NaLi2Ba3H9 (sodium lithium barium hydride) (space group P-3m1), at 300 K by r2SCAN meta-GGA -> cubic anharmonic force as a percentage of the harmonic force at classical thermal displacements 18, four-phonon scattering as a percentage of all scattering of heat-carrying phonons 9, off-diagonal contribution to lattice thermal conductivity in percent 8
Fe2 Ge3 O8 (space group C2/m), at 600 K by r2SCAN+U -> cubic anharmonic force as a percentage of the harmonic force at classical thermal displacements 18, four-phonon scattering as a percentage of all scattering of heat-carrying phonons 9, off-diagonal contribution to lattice thermal conductivity in percent 10
Li2PdP2O7 (space group Imma), at 600 K by r2SCAN meta-GGA -> cubic anharmonic force as a percentage of the harmonic force at classical thermal displacements 20, four-phonon scattering as a percentage of all scattering of heat-carrying phonons 23, off-diagonal contribution to lattice thermal conductivity in percent 22
tetragonal neodymium vanadate, at 300 K by r2SCAN meta-GGA -> cubic anharmonic force as a percentage of the harmonic force at classical thermal displacements 14, four-phonon scattering as a percentage of all scattering of heat-carrying phonons 7, off-diagonal contribution to lattice thermal conductivity in percent 3
N7 Na1 P4 (space group C2/c), at 600 K by r2SCAN meta-GGA -> cubic anharmonic force as a percentage of the harmonic force at classical thermal displacements 15, four-phonon scattering as a percentage of all scattering of heat-carrying phonons 15, off-diagonal contribution to lattice thermal conductivity in percent 10
As1 S3 Y1 (space group Ama2), at 300 K by r2SCAN+rVV10 -> cubic anharmonic force as a percentage of the harmonic force at classical thermal displacements 19, four-phonon scattering as a percentage of all scattering of heat-carrying phonons 16, off-diagonal contribution to lattice thermal conductivity in percent 15
Y3In5O12 (yttrium indium oxide) (space group Ia-3d), at 300 K by r2SCAN meta-GGA -> cubic anharmonic force as a percentage of the harmonic force at classical thermal displacements 17, four-phonon scattering as a percentage of all scattering of heat-carrying phonons 5, off-diagonal contribution to lattice thermal conductivity in percent 39
Cd1 O6 Sb2 (space group P-31m), at 300 K by r2SCAN meta-GGA -> cubic anharmonic force as a percentage of the harmonic force at classical thermal displacements 13, four-phonon scattering as a percentage of all scattering of heat-carrying phonons 8, off-diagonal contribution to lattice thermal conductivity in percent 2
BaCrS2 (barium chromium sulfide) (space group P4/nmm), at 300 K by r2SCAN meta-GGA -> cubic anharmonic force as a percentage of the harmonic force at classical thermal displacements 22, four-phonon scattering as a percentage of all scattering of heat-carrying phonons 13, off-diagonal contribution to lattice thermal conductivity in percent 4
Ba4HfAs4 (barium hafnium arsenide) (space group P42/nmc), at 600 K by r2SCAN+rVV10 -> cubic anharmonic force as a percentage of the harmonic force at classical thermal displacements 27, four-phonon scattering as a percentage of all scattering of heat-carrying phonons 12, off-diagonal contribution to lattice thermal conductivity in percent 24
Pr2Te4O11 (space group C2/c), at 600 K by r2SCAN meta-GGA -> cubic anharmonic force as a percentage of the harmonic force at classical thermal displacements 23, four-phonon scattering as a percentage of all scattering of heat-carrying phonons 19, off-diagonal contribution to lattice thermal conductivity in percent 44
aluminum selenate (space group R-3), at 600 K by r2SCAN meta-GGA -> cubic anharmonic force as a percentage of the harmonic force at classical thermal displacements 21, four-phonon scattering as a percentage of all scattering of heat-carrying phonons 29, off-diagonal contribution to lattice thermal conductivity in percent 56